potassium copper tungsten chloride (KCuWCl6) [F-43m, no. 216]; WC; cell volume 832.3 Å³; number of formula units Z 4; volume per atom 23.12 Å³
Ta2NbSi3C6 [P3m1, no. 156]; optB86b-vdW; conventional cell volume (12 atoms) 148.2 Å³
AuInSSe [I212121, no. 24]; optB88-vdW; cell volume 428.1 Å³; number of atoms in the cell 16; volume per atom 26.76 Å³
Ti5Sn [Cmmm]; r²SCAN+SOC; volume of the conventional unit cell 213.4 Å³; number of atoms in the cell 12
Pb3PtS7Te [R3m]; PBEsol; unit cell volume (hexagonal axes, Z = 3) 909.8 Å³; volume per atom 25.27 Å³
sodium ruthenium oxide (Na6Ru3O10) [P1, no. 1]; r2SCAN; volume of the conventional unit cell (19 atoms) 228.0 Å³
tantalum niobium carbide (TaNb5C6) [P-6, no. 174]; PBEsol; unit cell volume 143.1 Å³; number of atoms in the cell 12; volume per atom 11.92 Å³
calcium vanadium oxide (Ca2VO3) [P-3m1, no. 164]; r²SCAN+U; unit cell volume 73.74 Å³; number of atoms in the cell 6
Mn2Co8Ir10B [R3m]; r2SCAN; unit-cell volume (hexagonal axes, 63 atoms) 803.2 Å³
Ti3Fe4Al intermetallic [I4/mmm, no. 139]; r2SCAN; volume of the unit cell (16 atoms) 197.1 Å³
GdNiRh [Imma]; r2SCAN; conventional cell volume 197.6 Å³; number of formula units Z 4; volume per atom 16.47 Å³
ordered GaP0.75Sb0.25 [P3m1, no. 156]; HSE06; cell volume 178.7 Å³; number of atoms in the cell 8; volume per atom 22.33 Å³
AgZnAl [Amm2]; r2SCAN; cell volume V 187.8 Å³; number of atoms in the cell 12; volume per atom 15.65 Å³
CsCl-type ZrZn; LDA; cell volume V (Z = 1) 34.64 Å³; volume per atom 17.32 Å³
ordered MnS0.5Se0.5 [P3m1, no. 156]; rSCAN (remark: not the ground state); unit-cell volume 96.59 Å³; number of atoms in the cell 4
ruthenium dioxide (RuO2) [Pa-3, no. 205]; rVV10; cell volume 118.7 Å³; number of formula units Z 4; volume per atom 9.890 Å³
Fe2RuZnC [P4/mmm]; r2SCAN; conventional cell volume 58.50 Å³; number of atoms in the cell 5
Nb6MoIn intermetallic [Pm-3, no. 200]; r2SCAN; unit cell volume 144.8 Å³; number of atoms in the cell 8
ordered CdS0.5Se0.5 [Cm, no. 8]; PBEsol; unit cell volume 420.2 Å³; number of atoms in the cell 16
iron cobalt boride (FeCoB2) [I-4m2, no. 119]; PET-OMat-S (machine-learned potential); cell volume V (16 atoms) 126.4 Å³
Ga2GeO5 [P-1]; r2SCAN; cell volume (32 atoms) 337.6 Å³
rubidium zinc oxide (Rb2ZnO2) [Ibam, no. 72]; r2SCAN; volume of the conventional unit cell (20 atoms) 376.4 Å³; volume per atom 18.82 Å³
thortveitite-type manganese pyrovanadate; r²SCAN+U; cell volume 279.6 Å³; number of atoms in the cell 22; volume per atom 12.71 Å³
Ga5N4P [R3m]; PET-MAD-S 1.6 (machine-learned potential); conventional cell volume (hexagonal axes) 385.2 Å³; number of atoms in the cell 30
ordered Mg0.5Zn0.5O [R3m, no. 160]; PET-OMAD-S (machine-learned potential); cell volume V (hexagonal axes, 12 atoms) 142.4 Å³
Y2Mg2Pd3 intermetallic [C2/m, no. 12]; r2SCAN; unit cell volume (Z = 2) 292.3 Å³
Mg2CdZnTe3Se [Pmm2, no. 25]; PBEsol+U; volume of the conventional unit cell (8 atoms) 241.2 Å³
Mg2BeHgZn2Te6 [C2, no. 5]; HSE06; volume of the unit cell 724.8 Å³; number of formula units Z 2
AuCu2Al3 intermetallic [P4/mmm, no. 123]; SevenNet-0 (machine-learned potential); unit cell volume (6 atoms) 86.93 Å³
PtFe2Pd intermetallic [P4/mmm, no. 123]; EAM (force field); cell volume V (4 atoms) 51.94 Å³
praseodymium manganese germanide (Pr2Mn3Ge2) [Pmma, no. 51]; PBE; unit cell volume (14 atoms) 279.0 Å³
Li2Ca5B2N6 [C2, no. 5]; r2SCAN; conventional cell volume (Z = 2) 404.7 Å³